1. AgF6V (space group C2/m, monoclinic): r2SCAN+SOC (remark: The undoped crystal's own electrons and holes change the coefficient by 10 μV/K or more up to 10¹⁹ per cm³ at 900 K, and the second set's often at heavier doping and lower temperature too. Those values hang on the gap, and on giving electrons and holes the same relaxation time. r2SCAN usually makes a gap too narrow. HSE06 gives these bands a gap of 2.10 eV) intrinsic σ/τ along the most conductive axis at 600 K 0.0011 ×10¹⁸ per Ω m s, intrinsic σ/τ along the most conductive axis at 900 K 0.046 ×10¹⁸ per Ω m s, undoped σ/τ along the second-best conducting axis at 600 K 0.00081 ×10¹⁸ per Ω m s, undoped σ/τ along the second-best conducting axis at 900 K 0.034 ×10¹⁸ per Ω m s, electrical conductivity divided by relaxation time (undoped, third-best conducting axis, 600 K) 0.00018 ×10¹⁸ per Ω m s, electrical conductivity divided by relaxation time (undoped, third-best conducting axis, 900 K) 0.0099 ×10¹⁸ per Ω m s
2. Ti2TaBi, (110) film, about 12 Å thick: LDA DOS within ~0.2 eV of E_F 0.871 states/eV per atom